Computed values

scandium telluride (Sc8Te3) (space group #12)
functional: r2SCAN
average Bader charge of Sc: 0.69 e
average Bader charge of Te: -1.80 e

Ca2Co4Ge3P (space group #99)
functional: r2SCAN
average Bader charge of Ca: 1.39 e
average Bader charge of Co: -0.17 e
average Bader charge of Ge: -0.43 e
average Bader charge of P: -0.83 e

Ba2Rh4InSn intermetallic (space group #164)
functional: r2SCAN
average Bader charge of Ba: 1.26 e
average Bader charge of Rh: -0.73 e
average Bader charge of In: 0.29 e
average Bader charge of Sn: 0.09 e

SrCuBiAs (space group P4/nmm)
functional: r²SCAN+rVV10
average Bader charge of Sr: 1.40 e
average Bader charge of Cu: 0.09 e
average Bader charge of Bi: -0.45 e
average Bader charge of As: -1.04 e

ordered Rb1.5Li1.5Sb (space group #166)
functional: r²SCAN+rVV10
average Bader charge of Rb: 0.73 e
average Bader charge of Li: 0.85 e
average Bader charge of Sb: -2.36 e

YScMgRu intermetallic (space group #99)
functional: r2SCAN
average Bader charge of Y: 1.34 e
average Bader charge of Sc: 1.36 e
average Bader charge of Mg: -0.23 e
average Bader charge of Ru: -2.47 e

Y3MgIr2 (space group P4/mmm)
functional: r2SCAN
average Bader charge of Y: 1.55 e
average Bader charge of Mg: -0.40 e
average Bader charge of Ir: -2.13 e

C6H6BrClKNO3S (space group #14)
functional: r²SCAN+rVV10
average Bader charge of Br: 0.06 e
average Bader charge of Cl: -0.25 e

Y6C3TeS2 (space group #12)
functional: r2SCAN
average Bader charge of Y: 1.86 e
average Bader charge of C: -2.29 e
average Bader charge of Te: -1.32 e
average Bader charge of S: -1.48 e

Rb4SrMn3F12 (space group Im-3m)
functional: r²SCAN+U
average Bader charge of Rb: 0.91 e
average Bader charge of Sr: 1.68 e
average Bader charge of Mn: 1.64 e
average Bader charge of F: -0.85 e

CaRhCu intermetallic (space group #74)
functional: r2SCAN
average Bader charge of Ca: 1.31 e
average Bader charge of Rh: -0.99 e
average Bader charge of Cu: -0.32 e

YSc2Pt3 (space group P4/mmm)
functional: r2SCAN
average Bader charge of Y: 1.73 e
average Bader charge of Sc: 1.68 e
average Bader charge of Pt: -1.70 e